Within r2SCAN+U+rVV10, Cr₂MgF₁₂ (space group P1̄) is found to have a site-resolved magnetic moment (Cr) of 0.84 μB.
Ni₁₄La₃Ca (space group R3m) was studied in r2SCAN, where its site-resolved magnetic moment (Ca) equals -0.04 μB.
Within r2SCAN, U₃Cu₂Se₇ (space group P6₃) is found to have a site-resolved magnetic moment (U) of 2.04 μB.
Mn2AuSe4 (space group Fd-3m) was studied in r2SCAN, where its site-resolved magnetic moment (Au) equals -0.13 μB, its site-resolved magnetic moment (Mn) equals 3.78 μB and its site-resolved magnetic moment (Se) equals -0.16 μB.
Within r2SCAN+rVV10, RuCuCs₂Cl₆ (space group P3̄m1) is found to have a site-resolved magnetic moment (Cu) of 0.19 μB and a site-resolved magnetic moment (Ru) of 0.62 μB.
Within r2SCAN+U, Cs2NaMnO4 (space group P21/m) is found to have a site-resolved magnetic moment (Mn) of 1.54 μB.
RhLa₃O₇ (space group Cmcm) was studied in r2SCAN, where its site-resolved magnetic moment (Rh) equals 0.89 μB.
PuMgBa₂S₅ (space group Cmc2₁) was studied in r2SCAN+rVV10, where its site-resolved magnetic moment (Pu) equals 4.02 μB.
CeK₂RbCl₆ (space group P2₁/c) was studied in r2SCAN+U, where its site-resolved magnetic moment (Ce) equals 0.99 μB.
Within r2SCAN, Ni₂ScB₄ (space group Immm) is found to have a site-resolved magnetic moment (Ni) of 0.07 μB.
V₂Eu₂O₇ (space group C2/m) was studied in r2SCAN, where its site-resolved magnetic moment (Eu) equals 6.47 μB and its site-resolved magnetic moment (V) equals 0.28 μB.
CuFe₂Sc₅ (space group I4/mcm) was studied in r2SCAN, where its site-resolved magnetic moment (Fe) equals 2.23 μB and its site-resolved magnetic moment (Cu) equals -0.03 μB.
PdCr3S6 (space group R-3) was studied in r2SCAN, where its site-resolved magnetic moment (Pd) equals -0.31 μB and its site-resolved magnetic moment (S) equals -0.06 μB.
Within r2SCAN+rVV10, NbTlNaCl₆ (space group P3̄1c) is found to have a site-resolved magnetic moment (Nb) of 0.63 μB.
Pd₃Fe (space group R3̄m) was studied in r2SCAN, where its site-resolved magnetic moment (Fe) equals 3.31 μB. When Pd3Fe (Cu3Au type, Pm-3m) is measured, the ordered moment is 2.73 μB (for Fe, 300 K, neutron diffraction and magnetization).
Al₂Co₃Fe (space group P4/mmm) was studied in r2SCAN, where its site-resolved magnetic moment (Fe) equals 3.03 μB and its site-resolved magnetic moment (Al) equals -0.04 μB.
Within r2SCAN+U, Cu₃AgLi₄F₁₂ (space group Im3̄) is found to have a site-resolved magnetic moment (Ag) of -0.28 μB and a site-resolved magnetic moment (Cu) of 0.68 μB.
Within r2SCAN, SrCa2Au (space group Pnma) is found to have a site-resolved magnetic moment (Sr) of 0.04 μB.
MoBa₃NaO₆ (space group C2/c) was studied in r2SCAN+U, where its site-resolved magnetic moment (Mo) equals 0.53 μB.
Within r2SCAN, henmilite Ca₂CuB₂O₁₂H₁₂ (space group P1̄) is found to have a site-resolved magnetic moment (Cu) of 0.66 μB.
Ti₃MnS₆ (space group P3̄1c) was studied in r2SCAN, where its site-resolved magnetic moment (Mn) equals 4.07 μB and its site-resolved magnetic moment (S) equals 0.03 μB.
MnCuTeO₆ (space group P4₂nm) was studied in r2SCAN, where its site-resolved magnetic moment (Cu) equals -0.79 μB and its site-resolved magnetic moment (Mn) equals 2.73 μB.
Within r2SCAN, Ba2IrO6 (space group P63mc) is found to have a site-resolved magnetic moment (Ir) of 0.36 μB.
VMgTlCl₆ (space group C2/c) was studied in r2SCAN+U+rVV10, where its site-resolved magnetic moment (V) equals 1.75 μB.
V₁₆CrO₄₁ (space group Pmm2) was studied in r2SCAN+U+rVV10, where its site-resolved magnetic moment (Cr) equals 1.03 μB.
Within r2SCAN, CuRhNi (space group P3m1) is found to have a site-resolved magnetic moment (Ni) of 0.87 μB, a site-resolved magnetic moment (Rh) of 0.46 μB and a site-resolved magnetic moment (Cu) of 0.04 μB.
Within r2SCAN, PdMg₃Ba (space group Pm3̄m) is found to have a site-resolved magnetic moment (Ba) of 0.14 μB and a site-resolved magnetic moment (Pd) of 0.08 μB.
IrPtCoO₆ (space group P3̄1c) was studied in r2SCAN+U, where its site-resolved magnetic moment (Co) equals 2.54 μB, its site-resolved magnetic moment (Pt) equals -0.11 μB, its site-resolved magnetic moment (Ir) equals -0.94 μB and its site-resolved magnetic moment (O) equals -0.18 μB.
Tc₂NiTlO₈ (space group C2/m) was studied in r2SCAN+U, where its site-resolved magnetic moment (Ni) equals 1.62 μB and its site-resolved magnetic moment (Tc) equals -0.18 μB.
NpTl₂CsCl₆ (space group P2₁/c) was studied in r2SCAN+U, where its site-resolved magnetic moment (Np) equals 3.71 μB.
Within r2SCAN, Al₂Mn₅SiB₂ (space group P4/mbm) is found to have a site-resolved magnetic moment (Al) of -0.05 μB, a site-resolved magnetic moment (Si) of -0.07 μB and a site-resolved magnetic moment (B) of -0.13 μB.
Within r2SCAN+U+rVV10, Mn₂LiK₃Br₉ (space group P3̄m1) is found to have a site-resolved magnetic moment (Mn) of 4.29 μB.